Simulation summary

Formula  Space group  Theory  Remark  Result
Cd3Hg3S3Te2Se  P31m  Stillinger-Weber (force field)  -  unit cell volume (12 atoms) 337.8 Å³; volume per atom 28.15 Å³
DyMg2In3  Cmmm  DFT-r2SCAN  -  unit cell volume 280.6 Å³; number of formula units Z 2
β-silver telluride  P2_1/c  DFT-PBE  -  unit cell volume 281.4 Å³; number of atoms in the cell 12
antimony selenide  Fdd2  TPSS  -  unit cell volume (Z = 8) 1272 Å³
K3PrTb2O6  C2/m  DFT-r2SCAN  -  unit cell volume (Z = 2) 404.9 Å³; volume per atom 16.87 Å³
Ba4Pt4In2SnPbGe8  I4mm  MACE-MPA-0 (machine-learned potential)  -  unit cell volume (40 atoms) 971.0 Å³
Cs6AlSb3  P2_1/m  DFT-r2SCAN  -  unit cell volume (Z = 2) 907.6 Å³
silicon carbide  Imm2  DFT-HSE06  -  unit cell volume (Z = 6) 129.3 Å³; volume per atom 10.77 Å³
Zr3SiO8  I-42m  r2SCAN+rVV10  -  unit cell volume (Z = 2) 256.1 Å³
Cu2Cr2GeO6  C2/m  r2SCAN+U  -  unit cell volume 256.3 Å³; number of atoms in the cell 22
Pt7In3  C2/m  PET-OMat-S (machine-learned potential)  -  unit cell volume (20 atoms) 338.4 Å³; volume per atom 16.92 Å³
Hf4Si2AsS  P-6m2  MS-PBEl  -  unit cell volume 151.0 Å³; number of atoms in the cell 8
WGeSi  I4mm  DFT-PBE  -  unit cell volume 87.24 Å³; number of atoms in the cell 6
antimony trioxide  Pccn  DFT-PBE  -  unit cell volume (Z = 4) 359.0 Å³
RbCdAlTe3  C2/c  DFT-HSE06  -  unit cell volume 3589 Å³; number of formula units Z 16; volume per atom 37.39 Å³
FeNiBi2  Cmmm  DFT-PBEsol  -  unit cell volume 469.2 Å³; number of atoms in the cell 24
ordered InCl0.5I0.5  Amm2  DFT (LDA)  -  unit cell volume 239.6 Å³; number of atoms in the cell 8; volume per atom 29.95 Å³
Mg3PoSe2  Cc  r2SCAN+rVV10  -  unit cell volume (24 atoms) 697.7 Å³
CdZn3O4  R-3m  DFT-PBEsol  -  unit cell volume (hexagonal axes) 251.5 Å³; number of atoms in the cell 24
In4Al2N3As3  P3m1  DFT-r2SCAN  -  unit cell volume (Z = 1) 236.0 Å³
Sc4TiVPd6  C2/m  DFT-r2SCAN  doubtful  unit cell volume (Z = 2) 409.7 Å³
CaPd2Bi  Pmmn  DFT-r2SCAN  -  unit cell volume (8 atoms) 173.2 Å³; volume per atom 21.65 Å³
Pd5PtZnAl  P4/mmm  PET-OMat-S (machine-learned potential)  -  unit cell volume 119.5 Å³; number of formula units Z 1
4H-tin disulfide  -  r2SCAN+rVV10  -  unit cell volume 138.1 Å³; number of atoms in the cell 6